DFT results

Compound & Space group & Functional & Remark & Result \\
\hline
HfO(ClO2)2 & I212121 & r2SCAN meta-GGA & - & cell volume V (Z = 4) 520.3 Å³ \\
Ba2SrSeO6 & Fm-3m & r²SCAN+rVV10 & - & cell volume V 581.2 Å³; number of formula units Z 4; volume per atom 14.53 Å³ \\
MgSnO3 & R32 & DFT (PBEsol) & - & cell volume V (hexagonal axes, 30 atoms) 339.4 Å³ \\
AlInSc$_{2}$ & Fm$\bar{3}$m & HSE06 hybrid DFT & - & cell volume V (16 atoms) 333.5 Å³ \\
LiCuWO4 & R-3 & r²SCAN+U & - & cell volume V (hexagonal axes) 1768 Å³; number of formula units Z 18 \\
Fe$_{8}$GeNi$_{2}$ & C2/m & r2SCAN meta-GGA & - & cell volume V 259.6 Å³; number of atoms in the cell 22; volume per atom 11.80 Å³ \\
NiAs-type niobium monosulfide & P6$_{3}$/mmc & SevenNet-0 (machine-learned potential) & - & cell volume V (4 atoms) 63.46 Å³ \\
2H delafossite cuprous chromite & - & r²SCAN+U+rVV10 & - & cell volume V 86.56 Å³; number of formula units Z 2 \\
MoNa$_{3}$O$_{6}$Y$_{2}$ & C2/m & r²SCAN+U & - & cell volume V (Z = 2) 313.9 Å³ \\
Pt$_{6}$Ta$_{7}$ & R$\bar{3}$m & MACE-MPA-0 (machine-learned potential) & - & cell volume V (hexagonal axes) 654.5 Å³; number of formula units Z 3 \\
Al$_{3}$Mn$_{4}$Zn & I4/mmm & MACE-MPA-0 (machine-learned potential) & - & cell volume V (16 atoms) 213.8 Å³ \\
In$_{2}$LaMg$_{3}$ & C2/m & r2SCAN meta-GGA & - & cell volume V 615.1 Å³; number of atoms in the cell 24 \\
Mg3Sb2 & P-3m1 & PET-OMAD-S (machine-learned potential) & - & cell volume V (Z = 1) 128.5 Å³ \\
RbClO3 & R3m & DFT (PBEsol) & - & cell volume V (hexagonal axes, Z = 3) 263.6 Å³ \\
Li$_{2}$Lu$_{3}$NaRh$_{3}$Sb$_{3}$ & Imm2 & SevenNet-0 (machine-learned potential) & - & cell volume V (24 atoms) 441.2 Å³ \\
CrMoNi$_{2}$Ti$_{4}$ & P4/mmm & r2SCAN meta-GGA & doubtful: the cells may be in different spin or electronic states, so their differences needn't come from the stated change & cell volume V (Z = 1) 112.5 Å³; volume per atom 14.06 Å³ \\
Ba2N & R-3m & DFT-LDA & - & cell volume V (hexagonal axes) 278.5 Å³; number of atoms in the cell 9 \\
NiSi$_{3}$Y$_{2}$ & P$\bar{6}$m2 & DFT (PBEsol) & - & cell volume V 107.9 Å³; number of formula units Z 1; volume per atom 17.98 Å³ \\
pyrite-type iron diselenide & - & r2SCAN meta-GGA & - & cell volume V 192.2 Å³; number of formula units Z 4; volume per atom 16.02 Å³ \\
BeFe$_{2}$ & I4/mmm & r2SCAN meta-GGA & - & cell volume V 62.16 Å³; number of formula units Z 2 \\
Fe$_{3}$GeMn$_{2}$ & P6$_{3}$/mmc & HSE12s & doubtful & cell volume V (12 atoms) 188.9 Å³ \\
BST50 (BaSrTi$_{2}$O$_{6}$) & P4/mmm & DFT (PBEsol) & - & cell volume V (10 atoms) 121.5 Å³; volume per atom 12.15 Å³ \\
ScPdHg2 & Fm-3m & r2SCAN meta-GGA & - & cell volume V (16 atoms) 302.2 Å³; volume per atom 18.89 Å³ \\
HfFeIr2Co2Al2 & P-4m2 & DFT (PBEsol) & - & cell volume V 107.6 Å³; number of formula units Z 1 \\